Simulation summary

r²SCAN predicts that BaCu₂V₂O₈ (barium copper vanadium oxide) (space group I4̄2d) has a bulk modulus K of 66 GPa.
PBEsol predicts that TiVMo₂N₄ (titanium vanadium molybdenum nitride) (space group P3m1) has an electronic DOS in a window of about ±0.2 eV centered on the Fermi energy of 0.444 states/eV per atom.